Simulation summary

crystal & symmetry & case & theory & result \\
\hline
Ca$_{2}$Ni$_{2}$Ga & Immm & - & r2SCAN meta-GGA & density of states at the Fermi energy 0.46 per eV per atom \\
MoO2 & Fm-3m & at 600 K & r²SCAN+U & phononic part of the thermal conductivity 19 W/mK; isotopically pure κ$_{ph}$ 20 W/mK; lattice thermal conductivity κ$_{L}$ for 100 nm grains 14 W/mK; lattice thermal diffusivity 5.2 mm²/s; C$_{V}$/V 3.75 MJ/(m³ K); heat-capacity-weighted relative anharmonic linewidth (% of phonon frequency) 2.4 \\